Calculated properties

- Ni-Pd compound Ni₂Pd₃ in I4/mmm, double counting: fixed, bands: r2scan, kelvin: 600: r2SCAN+DMFT at 600 K with a fixed double counting electronic heat capacity coefficient by DMFT 59.0 mJ/(mol K²)